{"formula": "MnSrCs2I5Br", "sg": "I4mm, No. 107", "xc": "HSE06 hybrid DFT", "remark": "doubtful: the cell and its end members may not have kept one structure", "ΔE_mix vs. Fm-3m Cs2SrMnBr6 and Fm-3m Cs2SrMnI6 [meV per atom]": 2.514}